Calculated properties

Q: What does DFT-r2SCAN give for SnCu<sub>2</sub>S<sub>4</sub> in R-3m?
A: The total magnetic moment is 0.00 μB per formula unit.

Q: What does DFT-r2SCAN give for RbIF4 in I4/mcm?
A: The total magnetic moment is 0.00 μB per formula unit.

Q: What does DFT-r2SCAN give for NpPd2As2 in I4/mmm?
A: The total magnetic moment is 0.00 μB per formula unit.

Q: What does HSEsol give for Fe<sub>6</sub>PtMn in P-6m2 (remark: another spin order may be lower)?
A: The total magnetic moment is 22.70 μB per formula unit.

Q: What does r2SCAN+rVV10 give for RaBaPt in R-3m?
A: The total magnetic moment is 0.00 μB per formula unit.

Task: estimate the DFT-r2SCAN result for Pd<sub>3</sub>As<sub>2</sub> in Ibam.
Answer: total magnetic moment 0.00 μB per formula unit

Q: What does DFT-r2SCAN give for PbZr<sub>6</sub>Mg in P-6m2?
A: The total magnetic moment is 0.00 μB per formula unit.

Task: estimate the DFT-HSE06 result for Fe<sub>2</sub>MoTiAs<sub>4</sub> in Pm (remark: another spin order may be lower).
Answer: total magnetic moment 6.01 μB per formula unit